Computed values

CaNi2P4 (I4/mmm); r2SCAN; shortest Ni–P bond length 2.19 Å; shortest Ca–P bond length 3.03 Å
Fe₅Li₇O₁₂ (C2, monoclinic); r²SCAN+U; shortest Fe–O bond length 1.87 Å; shortest Li–O bond length 1.95 Å
LiNaS₄Y₂ (Imma, orthorhombic); r2SCAN; shortest Y–S bond length 2.73 Å; shortest Li–S bond length 2.82 Å; shortest Na–S bond length 2.84 Å
LaSe₄Sr₂Y (P2/m, monoclinic); r²SCAN+rVV10; shortest Y–Se bond length 2.94 Å; shortest La–Se bond length 3.02 Å; shortest Sr–Se bond length 3.03 Å
Cu₂NiO₆Ta (P1, triclinic); r²SCAN+U; shortest Ta–O bond length 1.90 Å; shortest Cu–O bond length 1.93 Å; shortest Ni–O bond length 1.99 Å
Ag3SnSe3 (R-3); r2SCAN; shortest Ag–Se bond length 2.66 Å; shortest Sn–Se bond length 2.89 Å
Ga₃LaRh (Cmcm, orthorhombic); r2SCAN; shortest Rh–Ga bond length 2.46 Å; shortest La–Ga bond length 3.12 Å
LiO₈U₃ (Amm2, orthorhombic); r²SCAN+U; shortest Li–O bond length 2.05 Å; shortest U–O bond length 2.12 Å
Mg₅PdY (Cmcm, orthorhombic); r2SCAN; shortest Mg–Pd bond length 2.69 Å; shortest Y–Pd bond length 2.87 Å; Mg–Mg nearest-neighbor distance 3.01 Å
SnV (P6/mmm, hexagonal); r2SCAN; shortest V–Sn bond length 2.76 Å; V–V nearest-neighbor distance 2.76 Å
C₁₄H₈Cl₄K₂O₅ (C2/c, monoclinic); r²SCAN+rVV10; shortest H–O bond length 0.99 Å; shortest H–C bond length 1.08 Å; shortest C–O bond length 1.26 Å; C–C nearest-neighbor distance 1.38 Å; shortest C–Cl bond length 1.73 Å; shortest K–O bond length 2.71 Å
BiCd₂Na₃O₆ (C2/m, monoclinic); r2SCAN; shortest Bi–O bond length 2.13 Å; shortest Cd–O bond length 2.33 Å; shortest Na–O bond length 2.38 Å
Y2MgF8 (C2/m); r2SCAN; shortest Mg–F bond length 1.89 Å; shortest Y–F bond length 2.10 Å
Na₃S₆SmTb₂ (C2/m, monoclinic); r2SCAN; shortest Tb–S bond length 2.76 Å; shortest Sm–S bond length 2.80 Å; shortest Na–S bond length 2.90 Å
C13H14CuN2O6 (P-1); r²SCAN+rVV10; shortest H–O bond length 0.99 Å; shortest H–C bond length 1.08 Å; shortest C–O bond length 1.24 Å; N–N nearest-neighbor distance 1.27 Å; shortest N–C bond length 1.36 Å; C–C nearest-neighbor distance 1.38 Å
Ni₂RhTe₆ (P3̄1m, trigonal); r²SCAN+rVV10; shortest Ni–Te bond length 2.58 Å; shortest Rh–Te bond length 2.64 Å